PBEsol run on Ta₂AsP₃ (space group P1) finished: unit-cell volume = 96.77 Å³, number of atoms in the cell = 6
r²SCAN run on X2-LSO finished: unit-cell volume = 819.2 Å³, number of atoms in the cell = 64
PBE run on Ba₂ScNbO₆ (space group P4/mmm) finished: unit-cell volume = 143.1 Å³, number of formula units Z = 1
PET-OMat-S (machine-learned potential) run on Co₂NiSi₆ (space group Fmmm) finished: unit-cell volume (Z = 4) = 463.7 Å³
vdW-DF2 run on C14 ScFe₂ (space group P6₃/mmc) finished: unit-cell volume (12 atoms) = 177.0 Å³
PBEsol+D3(BJ) run on Ca2HgO2I2 (space group C2/m) finished: unit-cell volume = 310.3 Å³, number of formula units Z = 2
PET-OMATPES (a learned potential that was trained on r²SCAN), at its own relaxed structure and not DFT's run on sphalerite-type copper(I) fluoride finished: unit-cell volume = 108.7 Å³, number of atoms in the cell = 8
r²SCAN run on Ti₄NbIr₃ (space group Pmmm) finished: unit-cell volume (8 atoms) = 122.0 Å³
PBEsol run on Au5Sn4Bi (space group P3m1) finished: unit-cell volume = 236.0 Å³, number of atoms in the cell = 10
PBEsol run on Ta₃Ge (space group P4₂/n) finished: unit-cell volume = 543.0 Å³, number of atoms in the cell = 32
r²SCAN+SOC run on Ba3OsRu2Rh3P6 (space group F222) finished: unit-cell volume (60 atoms) = 1199 Å³
SevenNet-l3i5 (machine-learned potential) run on Fe₃Pt₂Co₃ (space group P-4m2) finished: unit-cell volume (Z = 1) = 99.36 Å³
LDA run on Sr2As3P3 (space group Cm) finished: unit-cell volume = 354.1 Å³, number of formula units Z = 2
PET-MAD-S 1.6 (machine-learned potential) run on PbHgSe₂ (space group P3m1) finished: unit-cell volume (Z = 1) = 120.8 Å³
PBE run on InGaP₂ (space group P3m1) finished: unit-cell volume (12 atoms) = 283.4 Å³
r²SCAN run on CaInAlF6 (space group P312) finished: unit-cell volume (Z = 1) = 151.8 Å³
SevenNet-0 (machine-learned potential) run on LaZnGa (space group P-6m2) finished: unit-cell volume = 70.37 Å³, number of atoms in the cell = 3
N12 run on silica (SiO₂) (space group Pna2₁) finished: unit-cell volume (12 atoms) = 191.2 Å³
r²SCAN run on Ga₂In₂AsSb₃ (space group Pm) finished: unit-cell volume (8 atoms) = 242.9 Å³, volume per atom = 30.37 Å³
r²SCAN+rVV10 run on calcium hydroxide (Ca(OH)₂) (space group P-3m1) finished: unit-cell volume = 52.50 Å³, number of atoms in the cell = 5
PET-OMat-S (machine-learned potential) run on TiVSi2 (space group Cmmm) finished: unit-cell volume = 110.8 Å³, number of atoms in the cell = 8
PBEsol run on Cs2POF5 (space group I4mm) (remark: doubtful: two programs disagree under PBEsol) finished: unit-cell volume (Z = 2) = 347.7 Å³, volume per atom = 19.32 Å³
PBE run on ZrVMo₂ (space group P2/m) finished: unit-cell volume = 66.30 Å³, number of formula units Z = 1
r²SCAN run on LaPd2GaGe (space group P4/nmm) finished: unit-cell volume (Z = 2) = 194.9 Å³